Simulation summary

When BaTiO3/PbTiO3, (001) orientation, at the in-plane lattice constant of SrTiO3 is calculated with a dielectric-dependent hybrid+SOC, the ΔE_v (BaTiO3 relative to PbTiO3) is -0.886 eV, the calculated bandgap of BaTiO3 is 3.203 eV and the calculated bandgap of PbTiO3 is 2.410 eV.

We ran r²SCAN+U on Mn2HfWO8 [Cmmm] and found that its root-mean-square displacement of Mn along one axis at 0 K is 0.038 Å, its root-mean-square displacement of Hf along one axis at 0 K is 0.031 Å, its root-mean-square displacement of W along one axis at 0 K is 0.027 Å and its root-mean-square displacement of O along one axis at 0 K is 0.054 Å.

When SrCaNiWO6 [Pc] is calculated with r²SCAN+U, the electric field gradient (EFG) V_zz at tungsten nuclei is -2.35 ×10²¹ V/m² and the (V_xx − V_yy)/V_zz at the W site is 0.79.

When RbAu3Ge2 [Pmmn] is calculated with r2SCAN, the atomic volume is 24.9 Å³/atom.

When Ag6CuF8 [C2/m] is calculated with r2SCAN, the calculated band-gap energy is 0.31 eV.

We ran r2SCAN on Rb2Rh2US6 [C2/m] and found that its energy above the convex hull is 13 meV atom⁻¹, its E_coh per atom is 4.44 eV atom⁻¹, its crystallographic density D_x is 5.02 g/cm³ and its formation energy per atom including spin-orbit coupling is -1.210 eV atom⁻¹.

When CuNi2Al3 [P4/mmm] is calculated with PET-OMAD-S (machine-learned potential), the modulus of rigidity (Hill average) is 54.67 GPa, the modulus of elasticity (Hill average) is 145.4 GPa, the second-order elastic constant C11 is 171.2 GPa, the second-order elastic constant C12 is 131.3 GPa, the second-order elastic constant C13 is 127.7 GPa and the second-order elastic constant C33 is 167.0 GPa.

When Ba2AlMoO6 [I4/mmm] is calculated with HSE06, the calculated band-gap energy is 1.39 eV.

We ran r2SCAN on Ni7AlGe2 [I4/mmm] and found that its bare Drude plasma energy is 3.51 eV, its smallest eigenvalue of the unscreened plasma frequency tensor is 3.31 eV, its energy of the lowest-lying plasmon is 17.48 eV, its LSPR quality factor −ε′/ε″ (λ = 633 nm) is 0.54, its absorptance averaged over the solar spectrum in the opaque limit is 36 % and its luminous transmittance of a 10 nm thick film is 29 %.

We ran r²SCAN+rVV10 on TlBi2Cl7 [P-1] and found that its ratio of bulk modulus to shear modulus is 2.35, its longitudinal wave speed c_L is 2.51 km s⁻¹, its v_t is 1.31 km s⁻¹, its mean sound velocity v_m is 1.46 km s⁻¹, its Debye characteristic temperature is 143 K and its theoretical minimum κ_L is 0.31 W m⁻¹ K⁻¹.

When Na2Cu2ZrS4 [C2/m] (at 300 K) is calculated with r2SCAN, the lattice thermal conductivity (k_L) is 1.8 W m⁻¹ K⁻¹, the κ_lat without phonon-isotope scattering is 1.8 W m⁻¹ K⁻¹, the lattice thermal conductivity at a grain size of 100 nm is 1.5 W m⁻¹ K⁻¹, the lattice component of thermal diffusivity is 0.87 mm²/s, the constant-volume heat capacity is 2.08 MJ/(m³ K) and the anharmonic linewidth/frequency (heat-capacity-weighted, %) is 5.1.

When hole carriers in Ag2Hf(BO3)2 [C2/m] is calculated with r²SCAN+SOC, the Seebeck coefficient α for a doping density of 1e+18/cm³ at room temperature is 667 μV/K, the Seebeck coefficient α for a doping density of 1e+19/cm³ at room temperature is 469 μV/K, the Seebeck coefficient α for a doping density of 1e+20/cm³ at room temperature is 274 μV/K and the Seebeck coefficient α for a doping density of 1e+21/cm³ at room temperature is 105 μV/K.

When Sr3Cr(BO3)3 [R-3] is calculated with r²SCAN+U, the magnetic polarization J is 0.19 T.

When C4H20B20Te4 [P-1] is calculated with r²SCAN+rVV10, the m*_h (21° off [1−11]) is 2.4 m_0, the m*_h (19° off [1−1−1]) is 4.2 m_0 and the m*_h (13° off [11−1]) is 10 m_0.

We ran HSE06 on Ca7Mg2Sb2Te6 [P-3m1] and found that its calculated smallest direct band-gap energy E_g,dir is 2.61 eV and its calculated band gap in the presence of spin-orbit coupling is 1.51 eV.

When Ti6ON2 [P-31m] is calculated with r2SCAN, the superconducting gap Δ is 0.14 meV, the London magnetic penetration depth is 77 nm, the coherence length ξ is 290 nm, the phonon-enhanced Sommerfeld coefficient is 18 mJ/(K² mol of formula units), the D(E_F) including both spins is 0.59 per eV per atom and the plasma energy ħω_p is 3.1 eV.

We ran r²SCAN shifted to the HSE06 gap on Sr6N3ClF2 [P-3m1] and found that its refractive index perpendicular to the c axis at 589 nm is 2.19 and its refractive index n_c at 589 nm is 2.20.

We ran r²SCAN, against HSE06's band edges on the Co interstitial in corundum-type Mg4Ta2O9 and found that its donor level below the CBM is 0.56 eV, its acceptor ionization energy ΔE_A from the valence band edge is 5.39 eV and its trap depth of the deepest defect level, relative to the nearest band edge is 2.55 eV.

We ran r2SCAN on BiVO4 [Cc] and found that its shear modulus G is 26 GPa and its Young's modulus E is 68 GPa.

When C16H24B2P2 [P-1] is calculated with r²SCAN+rVV10 shifted to the HSE06 gap, the refractive index at 589 nm in a direction 50° from the b axis is 1.61, the refractive index for 589 nm light polarised at an angle of 33° to the a-axis is 1.86 and the refractive index at 589 nm in a direction 41° from the b axis is 1.90.

When K3CdB5O10 [P21/c] is calculated with r²SCAN+rVV10 (remark: it relaxed far from the starting structure), the calculated smallest direct band-gap energy E_g,dir is 4.52 eV.

We ran PBEsol on Cr3Si [Fm-3m] and found that its net magnetic moment μ is 0.24 μB/atom.

When La2AgGa3 [Cm] is calculated with SevenNet-l3i5 (machine-learned potential), the lowest zone-center optical phonon frequency (negative if imaginary) is 24.07 cm^-1.

We ran r2SCAN on Ga incorporated on the Al sublattice in YMnAlS4 [Imma] (1 in 4) (remark: not the ground state) and found that its cell parameter a is 7.491 Å, its b-axis length is 7.564 Å, its unit cell dimension c is 10.58 Å, its average distance from the impurity site to the 4 nearest atoms is 2.317 Å and its relative change in mean atomic volume is 0.191 %.

When TiMn6Si6 [P6/mmm] is calculated with r2SCAN, the distance between the nearest manganese and silicon atoms is 2.41 Å, the shortest Si–Si distance is 2.51 Å and the distance between the nearest titanium and silicon atoms is 2.65 Å.

We ran r2SCAN on Th3P4-type U3As4 [I-43d] and found that its DOS at the Fermi level (SOC included) is 0.60 per eV per atom.

When LaAl7 [Fm-3m] is calculated with r2SCAN, the formation energy is 0.03 eV atom⁻¹.

When the (100) surface of Mg2TeO5 [C2/c] is calculated with r2SCAN, the surface energy γ is 1.10 J m⁻².

When delta-gallium monoselenide [P63mc] (+2.4% shear strain between [11-20] and [0001]) is calculated with rev-vdW-DF2, the CBM effective mass is 0.10 m_0. In the lab, unstrained GaSe (phase not stated) shows an electron mass of 0.5 m_e (in the basal plane, indirect-gap conduction band minimum).

We ran r2SCAN on CaLaRh2Ga4 [Amm2] and found that its average Bader charge of Ca is 1.37 e, its average Bader charge of La is 1.42 e, its average Bader charge of Rh is -1.23 e and its average Bader charge of Ga is -0.09 e.

We ran r2SCAN on Gd2Co3Ga9 [Cmcm] and found that its average atomic basin volume of gadolinium from Bader analysis is 16.8 Å³, its average atomic basin volume of cobalt from Bader analysis is 14.3 Å³ and its average atomic basin volume of gallium from Bader analysis is 15.7 Å³.

We ran r²SCAN+rVV10 on CsYZnCl6 [P312] and found that its average Bader charge of Cs is 0.90 e, its average Bader charge of Y is 2.19 e, its average Bader charge of Zn is 1.24 e and its average Bader charge of Cl is -0.72 e.